{"formula": "Cs3Hg2CdF9", "sg": "P-3m1, no. 164", "xc": "DFT (r2SCAN)", "ΔE_hull [meV atom⁻¹]": 0.0, "cohesive energy E_c [eV/atom]": 3.17, "theoretical density [g/cc]": 6.37, "DFT+SOC formation energy [eV/atom]": -2.370}
{"formula": "C6H18SSi2", "sg": "C2/c, no. 15", "case": "2 GPa", "xc": "r2SCAN+rVV10", "m_e* [m₀]": 0.55}
{"formula": "V3OF11", "sg": "P21, no. 4", "xc": "r2SCAN+U+rVV10", "theoretical density [g/cc]": 3.45}
{"formula": "LiAlSi3As4", "sg": "Pmc21, no. 26", "xc": "r2SCAN+rVV10", "enthalpy of formation [eV/atom]": -0.28}
{"formula": "amorphous La59Ti28Al8Hf5 oxide", "xc": "r2SCAN+rVV10", "remark": "a learned potential made the glass", "average Z*(Al) [e]": 2.76, "average Z*(Hf) [e]": 4.82, "average Z*(La) [e]": 4.21, "average Z*(O) [e]": -2.52, "average Z*(Ti) [e]": 4.40}
{"formula": "Li2CuFeO4", "sg": "P2/m, no. 10", "xc": "r2SCAN+U", "average Bader volume of Li [Å³]": 2.9, "average Bader volume of Cu [Å³]": 7.7, "average Bader volume of Fe [Å³]": 7.3, "average Bader volume of O [Å³]": 12.5}
{"formula": "La6SbP2Se3", "sg": "C2/m, no. 12", "xc": "r2SCAN+rVV10", "average Bader volume of La [Å³]": 23.3, "average Bader volume of Sb [Å³]": 40.4, "average Bader volume of P [Å³]": 33.0, "average Bader volume of Se [Å³]": 34.3}
{"formula": "ZB InP", "case": "complex formed by C on the P site and Zn on the In site", "xc": "hybrid DFT (HSE06)", "E_bind for Fermi level in the middle of the gap (positive = bound) [eV]": -0.56, "E_bind for Fermi level at the conduction band minimum (positive = bound) [eV]": -0.56, "E_bind for neutral defects (positive = bound) [eV]": -0.12}
{"formula": "θ-Al2O3", "case": "complex formed by Mg on the Al site and a vacancy on the O sublattice", "xc": "hybrid DFT (HSE06)", "remark": "shallow levels aren't counted", "max. stable charge state [e]": 1, "lowest stable charge state [e]": -1}
{"formula": "CaCo4Sn2Ge4", "sg": "I-42m, no. 121", "xc": "DFT (r2SCAN)", "magnetic moment [μB per atom]": 0.00}
{"formula": "CdZnTe2", "sg": "P-4m2", "case": "+1% uniaxial strain along [110]", "xc": "AM05", "calculated E_g^dir [eV]": 0.874}
{"formula": "BaNiN3", "sg": "C2/m, no. 12", "xc": "DFT (r2SCAN)", "shortest N–N bond length [Å]": 1.15, "Ni–N nearest-neighbor distance [Å]": 1.68, "Ba–N nearest-neighbor distance [Å]": 2.64}
{"formula": "SrY2Te4", "sg": "Pnma", "xc": "r2SCAN+rVV10", "enthalpy of formation [eV/atom]": -1.79}
{"formula": "Lu2Mn2O7", "sg": "Fd-3m", "case": "at 600 K", "xc": "r2SCAN+U", "median free path of the heat carriers [nm]": 17, "thermal-conductivity-weighted median phonon group velocity [km/s]": 3.4, "median τ of heat-carrying phonons [ps]": 4.9}
{"formula": "LuCuO2", "sg": "R-3m, no. 166", "case": "T/K = 300", "xc": "DFT (r2SCAN)", "third-order force as a percentage of the second-order force for classical thermal displacements": 19, "percentage contribution of four-phonon processes to the scattering of heat-carrying phonons": 13, "100 × κ_C/(κ_P + κ_C)": 0.00}
{"formula": "InAl3As4", "sg": "Amm2, no. 38", "xc": "DFT (LDA)", "remark": "doubtful: it includes the strain energy of another functional's geometry", "energy relative to the Pmm2 ordering [meV atom⁻¹]": 6.809}
{"formula": "V3Ga2N", "sg": "P4132", "xc": "DFT (r2SCAN)", "mean net atomic charge of V from Bader analysis [e]": 0.96, "mean net atomic charge of Ga from Bader analysis [e]": -0.59, "mean net atomic charge of N from Bader analysis [e]": -1.70}
{"formula": "BaRh2B2", "sg": "I4/mmm", "case": "holes", "xc": "r2SCAN + spin-orbit coupling", "remark": "The undoped crystal's own electrons and holes change the coefficient by 10 μV/K or more up to 10²¹ per cm³ at 300 K, up to 10²¹ at 600 K and up to 10²¹ at 900 K, and the second set's often at heavier doping and lower temperature too. Those values hang on the overlap, and on giving electrons and holes the same relaxation time. r2SCAN can close a real gap", "thermopower at 300 K for a doping level of 1e+18 cm⁻³ [uV/K]": 14, "thermopower at 300 K for a doping level of 1e+19 cm⁻³ [uV/K]": 14, "thermopower at 300 K for a doping level of 1e+20 cm⁻³ [uV/K]": 14, "thermopower at 300 K for a doping level of 1e+21 cm⁻³ [uV/K]": 11}
{"formula": "VAu3", "sg": "Pm-3m, no. 221", "xc": "vdW-DF-C09", "bulk modulus K [GPa]": 166}
{"formula": "C15H11NO2", "sg": "P21, no. 4", "xc": "r2SCAN+rVV10", "mean atomic volume [Å³ per atom]": 9.5}
{"formula": "CH4N3Rb", "sg": "Pnma", "case": "electrons", "xc": "r2SCAN + spin-orbit coupling", "thermopower at 600 K for a doping level of 1e+18 cm⁻³ [uV/K]": -745, "thermopower at 600 K for a doping level of 1e+19 cm⁻³ [uV/K]": -547, "thermopower at 600 K for a doping level of 1e+20 cm⁻³ [uV/K]": -348, "thermopower at 600 K for a doping level of 1e+21 cm⁻³ [uV/K]": -152}
{"formula": "cubic Cu3B7O13Cl boracite", "xc": "r2SCAN+U", "ΔE_hull [meV atom⁻¹]": 0.0, "theoretical density [g/cc]": 3.99}
{"formula": "LaAuGe", "sg": "P-6m2, no. 187", "xc": "DFT (r2SCAN)", "partial DOS of La 5d states at E_F per eV and La atom": 0.98, "partial DOS of La 4f states at E_F per eV and La atom": 0.077, "partial DOS of Au 5d states at E_F per eV and Au atom": 0.060, "partial DOS of Ge 4s states at E_F per eV and Ge atom": 0.008, "partial DOS of Ge 4p states at E_F per eV and Ge atom": 0.36}
{"formula": "NiTi4O4(PO4)4", "sg": "P21/c, no. 14", "xc": "r2SCAN+U", "depth of the other spin channel's band edge below the valence band maximum [eV]": 0.11, "spin splitting between the conduction band edges [eV]": 2.35}
{"formula": "Ge2W9O27", "sg": "Cm", "xc": "r2SCAN+U", "mean atomic volume [Å³ per atom]": 14.4}
{"formula": "tetradymite-type Sb2SeTe2", "case": "+4.5% [1-100]/[0001] shear strain", "xc": "rVV10", "lowest q = 0 optical phonon frequency ν_opt (minus sign if imaginary) [cm⁻¹]": 39.72}
{"formula": "AsP", "sg": "Pnma", "xc": "r2SCAN+D4", "enthalpy of formation [eV/atom]": 0.04}
{"formula": "In4AlGaP4Sb2", "sg": "P1, no. 1", "xc": "MACE-MPA-0 (machine-learned potential)", "mean atomic volume [Å³ per atom]": 27.2}
{"formula": "PbZrS3", "sg": "Pnma, no. 62", "xc": "DFT (r2SCAN)", "vibrational contribution to the free energy at 50 K [meV atom⁻¹]": 32, "vibrational contribution to the free energy at 100 K [meV atom⁻¹]": 27, "vibrational contribution to the free energy at 200 K [meV atom⁻¹]": 6, "vibrational contribution to the free energy at 298 K [meV atom⁻¹]": -25, "vibrational contribution to the free energy at 600 K [meV atom⁻¹]": -164, "vibrational contribution to the free energy at 1000 K [meV atom⁻¹]": -407}
{"formula": "FePd5Se", "sg": "P4/mmm", "xc": "DFT (r2SCAN)", "log-log slope of magnetic moment versus volume": 0.42, "K [GPa]": 150}
{"formula": "LiH3SO", "sg": "C2/m, no. 12", "xc": "r2SCAN-L", "remark": "doubtful", "hole effective mass (harmonic mean over directions) [m₀]": 1.849}
{"formula": "Pt3AuO6", "sg": "Cmmm, no. 65", "xc": "DFT (r2SCAN)", "ε_1 at 633 nm": 11, "ε″(633 nm)": 13}